Calculated properties

Calculations on Zr6InBi (Pm-3) with r2SCAN yield a cell volume V (8 atoms) of 182.6 Å³ and a volume per atom of 22.82 Å³.
Calculations on MgPtPd2 (#123) with SOGGA11 yield a unit cell volume (4 atoms) of 61.80 Å³.
Calculations on Tl4In8Sn3Te19 (#5) with r2SCAN+rVV10 yield a cell volume (Z = 2) of 2472 Å³.
Calculations on CrO(OH) (#62) with r2SCAN+U+rVV10 yield a volume of the conventional unit cell (Z = 4) of 129.3 Å³.
With r2SCAN+U, we obtain for Ba3CoTa2O9 (#164) a volume of the conventional unit cell of 206.1 Å³ and a number of formula units Z of 1.
Calculations on HfZrCN (#156) with optB88-vdW yield a conventional cell volume of 49.22 Å³, a number of atoms in the cell of 4 and a volume per atom of 12.30 Å³.
With PET-OMat-S (machine-learned potential), we obtain for Y2SnC (#166) a cell volume (hexagonal axes) of 270.9 Å³, a number of formula units Z of 3 and a volume per atom of 22.58 Å³.
With PET-MAD-S 1.6 (machine-learned potential), we obtain for In4N3Sb (#160) a unit cell volume (hexagonal axes, 24 atoms) of 474.4 Å³.
With r2SCAN, we obtain for YGeBi (Cmcm) a cell volume (Z = 4) of 308.0 Å³ and a volume per atom of 25.66 Å³.
With TM, we obtain for Mg4PtCu (I422) a unit cell volume (12 atoms) of 213.8 Å³.
Calculations on ScTiN2 (P4/nmm) with r2SCAN yield a unit cell volume of 166.2 Å³ and a number of formula units Z of 4.
Calculations on Ca2YSbO6 (#12) with r2SCANh yield a volume of the unit cell (Z = 2) of 263.8 Å³ and a volume per atom of 13.19 Å³.